- A15 Nb3Al: RPBE unit cell volume 142.8 Å³, number of formula units Z 2, volume per atom 17.85 Å³
- LaTm4OsTe4 (Cm): r2SCAN+rVV10 volume of the unit cell (20 atoms) 579.0 Å³
- Al2B3N5 (Cm): PET-OMat-S (machine-learned potential) volume of the unit cell 178.2 Å³, number of atoms in the cell 20
- Ga5AlAs2Sb4 (C2): PET-MAD-S 1.6 (machine-learned potential) unit cell volume 642.8 Å³, number of atoms in the cell 24, volume per atom 26.78 Å³